Computed values

Sn₂PbSi (space group #25) by GGA-PBEsol -> unit cell volume (Z = 1) 127.8 Å³
CsRbSe (space group F-43m) by GGA-PBEsol -> unit cell volume (12 atoms) 537.9 Å³
La2GdB10O19 (space group C2) by r²SCAN -> unit cell volume 658.6 Å³, number of atoms in the cell 64, volume per atom 10.29 Å³
Ag₂ZnSiSSe₃ (space group #8) by r²SCAN -> unit cell volume 371.6 Å³, number of formula units Z 2